First-principles data

- Pt (Fm$\bar{3}$m, no. 225): PBE cell volume V 62.50 Å³, number of atoms in the cell 4
- Ba$_2$OS (P3m1, no. 156): PBE cell volume V (4 atoms) 139.1 Å³, volume per atom 34.78 Å³
- Li$_2$IrIn (F$\bar{4}$3m, no. 216): r2SCAN cell volume V 245.8 Å³, number of formula units Z 4
- InGa$_2$As$_2$P (Cm, no. 8): r2SCAN cell volume V (12 atoms) 285.1 Å³
- MgGeCSe (Pmm2, no. 25): rSCAN cell volume V 72.33 Å³, number of formula units Z 1, volume per atom 18.08 Å³
- InGaS$_3$ (Cmc2$_1$, no. 36): MACE-MPA-0+D3(BJ) (machine-learned potential) cell volume V 439.5 Å³, number of atoms in the cell 20
- Sr2STe (R-3m): r2SCAN cell volume V (hexagonal axes) 389.1 Å³, number of formula units Z 3
- Mg$_3$Zr (I$\bar{4}$3m, no. 217): r2SCAN cell volume V (Z = 8) 725.4 Å³
- BaMgAu$_2$V$_2$O$_8$ (P$\bar{3}$, no. 147): LDA cell volume V (14 atoms) 181.4 Å³
- Sn$_3$Ge$_5$ (P3m1, no. 156): PBEsol cell volume V 216.6 Å³, number of atoms in the cell 8
- Sr$_2$ZrTiO$_6$ (Fm$\bar{3}$m, no. 225): MACE-MPA-0+D3(BJ) (machine-learned potential) cell volume V 528.8 Å³, number of formula units Z 4, volume per atom 13.22 Å³
- Nb$_3$CO$_2$ (P$\bar{3}$m1, no. 164): MACE-MPA-0 (machine-learned potential) cell volume V 67.62 Å³, number of atoms in the cell 6
- Sr$_3$Tl$_2$As$_4$ (C2/m, no. 12): PET-OMAD-S (machine-learned potential) cell volume V 503.5 Å³, number of atoms in the cell 18
- Zr3N4 (R-3m): PBEsol cell volume V (hexagonal axes, Z = 3) 252.9 Å³, volume per atom 12.04 Å³
- FeInMoO$_6$ (P2$_1$, no. 4): HSE06 cell volume V (Z = 4) 467.3 Å³
- Ra$_2$SbSe (I4$_1$/amd, no. 141): r2SCAN cell volume V (32 atoms) 1490 Å³, volume per atom 46.56 Å³
- NaZn$_4$N$_3$ (P$\bar{3}$m1, no. 164): r2SCAN cell volume V (8 atoms) 96.72 Å³, volume per atom 12.09 Å³
- Au$_2$MgSiSe$_2$Te$_2$ (C2, no. 5): PBEsol cell volume V 419.0 Å³, number of formula units Z 2
- Ba$_2$SO$_5$ (C2, no. 5): PBEsol cell volume V 283.8 Å³, number of atoms in the cell 16, volume per atom 17.74 Å³
- Ag$_2$Al$_2$S$_3$O (C2, no. 5): HSE06 cell volume V 327.3 Å³, number of atoms in the cell 16, volume per atom 20.46 Å³
- Y$_2$NiO$_4$ (I4/mmm, no. 139): PBEsol cell volume V 166.6 Å³, number of formula units Z 2
- SrNiAgZn$_2$ (Cmcm, no. 63): MACE-MPA-0 (machine-learned potential) cell volume V (Z = 4) 409.0 Å³
- Sn$_2$SiGeO$_8$ (I$\bar{4}$m2, no. 119): LDA cell volume V 259.7 Å³, number of formula units Z 2
- Ba$_6$Pt$_2$Zn (P$\bar{3}$1m, no. 162): r2SCAN cell volume V (Z = 1) 421.9 Å³
- Bi$_5$SeS$_4$ (Immm, no. 71): LDA cell volume V 495.7 Å³, number of atoms in the cell 20
- Sr$_3$BeN$_2$O (P4/mmm, no. 123): PBEsol cell volume V (Z = 1) 117.5 Å³
- Sr$_3$Ag$_2$In$_9$ (Immm, no. 71): r2SCAN cell volume V 740.0 Å³, number of formula units Z 2, volume per atom 26.43 Å³
- W$_4$Mo (Fmmm, no. 69): PET-OMAD-S (machine-learned potential) cell volume V (20 atoms) 312.7 Å³
- La$_2$AgAuIn$_2$Ga$_4$ (C2, no. 5): r2SCAN cell volume V (Z = 2) 443.6 Å³
- BeY3PS4 (P-43m): PW91 cell volume V 202.9 Å³, number of formula units Z 1
- K$_4$Ba$_8$SbAs$_3$O$_4$ (Pm, no. 6): r²SCAN+rVV10 cell volume V 576.4 Å³, number of formula units Z 1, volume per atom 28.82 Å³
- Zr$_3$Ta$_3$SiGe$_2$ (P$\bar{6}$, no. 174): HSE06 cell volume V 163.9 Å³, number of formula units Z 1